First-principles data

At the r2SCAN+rVV10 level, AsCdK (space group P4/nmm, no. 129) shows a density of 4.65 g/cm³, an energy above competing phases of -116 meV/atom and a cohesive energy of 2.33 eV/atom.
According to r²SCAN, Cl2I4K2Sn (space group C2/m, no. 12) has a density of 3.774 g/cm³, a mean distance to the nearest neighbour of 2.812 Å, a lattice constant a of 13.13 Å, a lattice constant b of 8.131 Å, a lattice constant c of 8.114 Å and a β of the conventional cell of 128.0 °.
At the r²SCAN level, HfN3Zr5 (space group Cmmm, no. 65) shows a density of 7.80 g/cm³.
According to r²SCAN, CsRbAu2 (space group I41/acd) has a density of 6.96 g/cm³, an energy above competing phases of 66 meV/atom and a cohesive energy of 2.34 eV/atom.
According to r2SCAN+rVV10, amorphous Sn–Hf–Al–In–O (21.6 at.% Sn, 6.5 at.% Hf, 3.4 at.% Al, 2.7 at.% In and 65.6 at.% O) (remark: a learned potential made the glass) has a density of 6.950 g/cm³, a Young's modulus of 137.339 GPa, a mean coordination of the cations of 5.892, a mean bond length of 2.066 Å and a formation energy of -2.259 eV/atom.
According to r2SCAN+U, FeVO4·H2O (space group P-1) has a density of 3.28 g/cm³ and an energy above competing phases of -6 meV/atom. Experiment gives FeVO4·H2O (P-1) a density of 3.28 g/cm³ (schubnelite).
According to HSE06+D3, HNaSe (space group P4/nmm, no. 129) has a density of 2.624 g/cm³, a mean distance to the nearest neighbour of 1.954 Å, a lattice constant a of 5.551 Å and a mean distance from the Se site to its first shell of neighbours of 1.463 Å.
At the r2SCAN+U+rVV10 level, LiO6Si2V clinopyroxene (space group C2/c, no. 15) shows a density of 3.39 g/cm³ and an energy above competing phases of -22 meV/atom.
According to r2SCAN+rVV10, O7P3 (space group Pnma, no. 62) has a density of 2.94 g/cm³ and an energy above competing phases of 8 meV/atom.
According to r2SCAN+rVV10, AgAlCuFeTe4 (space group Pmm2, no. 25) has a density of 5.66 g/cm³, an energy above competing phases of 59 meV/atom and a cohesive energy of 3.44 eV/atom.
At the r²SCAN level, AsCd2Sb3SiSn (space group P1, no. 1) shows a density of 5.458 g/cm³, a mean distance to the nearest neighbour of 2.569 Å, a lattice constant a of 6.328 Å, a lattice constant b of 6.370 Å, a lattice constant c of 7.552 Å and a mean distance from Sn to its 4 nearest neighbours of 2.781 Å.
At the r2SCAN+rVV10 level, amorphous Si–Al–O–N (35 at.% Si, 5.2 at.% Al, 23.3 at.% O and 36.4 at.% N) (remark: a learned potential made the glass) shows a density of 2.901 g/cm³, a Young's modulus of 192.071 GPa, a mean coordination of the cations of 4.040, a mean bond length of 1.722 Å and a formation energy of -1.757 eV/atom.